Computed values

GeSbF5 (space group P1, triclinic); r²SCAN (remark: signs depend on the cell's orientation); nonlinear optical coefficient d22 -0.33 pm/V; nonlinear optical coefficient d14 -0.19 pm/V; nonlinear optical coefficient d11 -0.11 pm/V; nonlinear optical coefficient d23 -0.01 pm/V
huntite-type DyAl3(BO3)4; r²SCAN (remark: signs depend on the cell's orientation); nonlinear optical coefficient d11 1.81 pm/V
Ca2LaSbO6 (space group Pc); r²SCAN (remark: signs depend on the cell's orientation); nonlinear optical coefficient d32 1.80 pm/V; nonlinear optical coefficient d31 -1.76 pm/V; nonlinear optical coefficient d12 -0.73 pm/V; nonlinear optical coefficient d11 0.72 pm/V; nonlinear optical coefficient d13 -0.71 pm/V; nonlinear optical coefficient d33 0.20 pm/V
KF·2H2O (space group Pmc21); r²SCAN (remark: signs depend on the cell's orientation); nonlinear optical coefficient d33 0.23 pm/V; nonlinear optical coefficient d31 0.13 pm/V; nonlinear optical coefficient d32 -0.03 pm/V